First-principles data

crystal	symmetry	method	result
FeRuO4	P2/c	r2SCAN+U	G-modulus 99 GPa; modulus of elasticity in tension 257 GPa
K4CuAgSb2	C2/m	r2SCAN+rVV10	G-modulus 9.8 GPa; modulus of elasticity in tension 25.5 GPa; Poisson's ratio 0.30; ρ_calc 3.65 g/cm3; modulus of hydrostatic compression 20.8 GPa; universal anisotropy 2.6